MnTaO<sub>3</sub>F (Pc, monoclinic); r²SCAN+U; largest altermagnetic splitting: 0.17 eV; mean altermagnetic splitting: 0.061 eV; lead of the best altermagnetic order over the best other: 1.1 meV per magnetic atom
ZnMn2Cl6 (P42/mnm); r²SCAN+U; largest altermagnetic splitting: 0.59 eV; mean altermagnetic splitting: 0.087 eV; lead of the best altermagnetic order over the best other: 0.7 meV per magnetic atom
Sr<sub>2</sub>MgMn<sub>3</sub>Sb<sub>4</sub> (C2, monoclinic); DFT (r2SCAN); largest altermagnetic splitting: 0.09 eV; mean altermagnetic splitting: 0.013 eV; lead of the best altermagnetic order over the best other: 2.6 meV per magnetic atom
CoBr<sub>2</sub> (Pnnm, orthorhombic); r²SCAN+U+rVV10; largest altermagnetic splitting: 0.35 eV; mean altermagnetic splitting: 0.055 eV; lead of the best altermagnetic order over the best other: 12.2 meV per magnetic atom
NaTiCl<sub>3</sub> (Fddd, orthorhombic); r²SCAN+U+rVV10; largest altermagnetic splitting: 0.11 eV; mean altermagnetic splitting: 0.026 eV; lead of the best altermagnetic order over the best other: 0.0 meV per magnetic atom
CuFeO(AsO<sub>4</sub>) (C2/c, monoclinic); r²SCAN+U; largest altermagnetic splitting: 0.33 eV; mean altermagnetic splitting: 0.065 eV; lead of the best altermagnetic order over the best other: 17.1 meV per magnetic atom
Ba2Ni2O5 (C2); DFT (r2SCAN); largest altermagnetic splitting: 0.13 eV; mean altermagnetic splitting: 0.020 eV; lead of the best altermagnetic order over the best other: 3.1 meV per magnetic atom
CsReCl<sub>4</sub> (C2/c, monoclinic); r²SCAN+rVV10; largest altermagnetic splitting: 0.25 eV; mean altermagnetic splitting: 0.059 eV; lead of the best altermagnetic order over the best other: 0.9 meV per magnetic atom
MnRuO<sub>4</sub> (I4<sub>1</sub>/a, tetragonal); r²SCAN+U; largest altermagnetic splitting: 0.51 eV; mean altermagnetic splitting: 0.094 eV; lead of the best altermagnetic order over the best other: 4.9 meV per magnetic atom
CsCrBrCl2 (Cc); r²SCAN+rVV10; largest altermagnetic splitting: 0.18 eV; mean altermagnetic splitting: 0.045 eV; lead of the best altermagnetic order over the best other: 22.9 meV per magnetic atom
Li<sub>2</sub>RuTaO<sub>6</sub> (Pc, monoclinic); DFT (r2SCAN); largest altermagnetic splitting: 0.11 eV; mean altermagnetic splitting: 0.025 eV; lead of the best altermagnetic order over the best other: -0.2 meV per magnetic atom
NbTcO<sub>4</sub> (Pc, monoclinic); DFT (r2SCAN); largest altermagnetic splitting: 0.48 eV; mean altermagnetic splitting: 0.110 eV; lead of the best altermagnetic order over the best other: -1.3 meV per magnetic atom
NaLiMn2Cl6 (P21212); DFT (r2SCAN); largest altermagnetic splitting: 0.18 eV; mean altermagnetic splitting: 0.038 eV; lead of the best altermagnetic order over the best other: 11.3 meV per magnetic atom
ScMoO<sub>3</sub> (R3c, rhombohedral); r²SCAN+U; largest altermagnetic splitting: 0.20 eV; mean altermagnetic splitting: 0.032 eV; lead of the best altermagnetic order over the best other: 10.7 meV per magnetic atom
CsPd<sub>2</sub>F<sub>6</sub> (Imma, orthorhombic); DFT (r2SCAN); largest altermagnetic splitting: 0.19 eV; mean altermagnetic splitting: 0.032 eV; lead of the best altermagnetic order over the best other: 18.3 meV per magnetic atom
KMnCl<sub>3</sub> (Pnma, orthorhombic); r²SCAN+U; largest altermagnetic splitting: 0.06 eV; mean altermagnetic splitting: 0.006 eV; lead of the best altermagnetic order over the best other: 4.5 meV per magnetic atom
BaCrRuH<sub>6</sub> (C2/c, monoclinic); DFT (r2SCAN); largest altermagnetic splitting: 0.66 eV; mean altermagnetic splitting: 0.232 eV; lead of the best altermagnetic order over the best other: 7.2 meV per magnetic atom
AgCoF5 (C2/c); r²SCAN+U; largest altermagnetic splitting: 0.11 eV; mean altermagnetic splitting: 0.021 eV; lead of the best altermagnetic order over the best other: 12.7 meV per magnetic atom
MnI<sub>2</sub> (P6<sub>3</sub>mc, hexagonal); r²SCAN+U; largest altermagnetic splitting: 0.19 eV; lead of the best altermagnetic order over the best other: 0.3 meV per magnetic atom
BaMnSb<sub>2</sub> (Imm2, orthorhombic); r²SCAN+rVV10; largest altermagnetic splitting: 0.12 eV; mean altermagnetic splitting: 0.007 eV; lead of the best altermagnetic order over the best other: 0.3 meV per magnetic atom
RbNiPO<sub>4</sub> (Pna2<sub>1</sub>, orthorhombic); r²SCAN+U; largest altermagnetic splitting: 0.12 eV; mean altermagnetic splitting: 0.013 eV; lead of the best altermagnetic order over the best other: 0.7 meV per magnetic atom
MnFeO<sub>2</sub>(OH)<sub>2</sub> (Pmn2<sub>1</sub>, orthorhombic); DFT (r2SCAN); largest altermagnetic splitting: 0.03 eV; mean altermagnetic splitting: 0.004 eV; lead of the best altermagnetic order over the best other: 0.0 meV per magnetic atom
PbCu<sub>3</sub>V<sub>2</sub>O<sub>8</sub>Cl<sub>2</sub> (Ibam, orthorhombic); DFT (r2SCAN); largest altermagnetic splitting: 0.16 eV; mean altermagnetic splitting: 0.023 eV; lead of the best altermagnetic order over the best other: -0.1 meV per magnetic atom
MnTiO<sub>3</sub> (Pnma, orthorhombic); r²SCAN+U; largest altermagnetic splitting: 0.18 eV; mean altermagnetic splitting: 0.033 eV; lead of the best altermagnetic order over the best other: 2.9 meV per magnetic atom
KIrCl<sub>4</sub>F<sub>2</sub> (C2/c, monoclinic); DFT (r2SCAN); largest altermagnetic splitting: 0.11 eV; mean altermagnetic splitting: 0.022 eV; lead of the best altermagnetic order over the best other: 2.4 meV per magnetic atom
GaV<sub>2</sub>O<sub>4</sub> (I4<sub>1</sub>/amd, tetragonal); r²SCAN+U; largest altermagnetic splitting: 0.31 eV; mean altermagnetic splitting: 0.064 eV
CrVCl2F4 (C2/c); r²SCAN+U; largest altermagnetic splitting: 0.21 eV; mean altermagnetic splitting: 0.062 eV; lead of the best altermagnetic order over the best other: 0.7 meV per magnetic atom
perovskite TmCrO<sub>3</sub>; r²SCAN+U; largest altermagnetic splitting: 0.13 eV; mean altermagnetic splitting: 0.022 eV; lead of the best altermagnetic order over the best other: 1.7 meV per magnetic atom
MnSeO3 (Pnma); r²SCAN+rVV10; largest altermagnetic splitting: 0.05 eV; mean altermagnetic splitting: 0.010 eV; lead of the best altermagnetic order over the best other: 10.7 meV per magnetic atom
MnBr<sub>2</sub> (Pbcn, orthorhombic); r²SCAN+U+rVV10; largest altermagnetic splitting: 0.25 eV; mean altermagnetic splitting: 0.044 eV; lead of the best altermagnetic order over the best other: 8.2 meV per magnetic atom
Ca<sub>5</sub>V<sub>4</sub>O<sub>9</sub> (I4/mmm, tetragonal); DFT (r2SCAN); largest altermagnetic splitting: 0.09 eV; mean altermagnetic splitting: 0.012 eV; lead of the best altermagnetic order over the best other: 17.7 meV per magnetic atom
Ni<sub>2</sub>FeF<sub>6</sub> (P4<sub>2</sub>/mnm, tetragonal); r²SCAN+U; largest altermagnetic splitting: 0.02 eV; mean altermagnetic splitting: 0.008 eV; lead of the best altermagnetic order over the best other: 4.9 meV per magnetic atom